compound & space group & method & result \\
\hline
MnTiN & P4/nmm & r²SCAN & ρ$_{calc}$ 5.75 g cm⁻³; crystal binding energy relative to isolated atoms 5.49 eV per atom; N(E$_{F}$) 0.426 per eV per atom \\
SbSnTe$_{3}$ & P2$_{1}$/m, no. 11 & vdW-DF-cx & ρ$_{calc}$ 6.55 g cm⁻³; formation energy ΔE$_{cp}$ relative to the most competing phases 21 meV/atom; N(E$_{F}$) 0.49 per eV per atom \\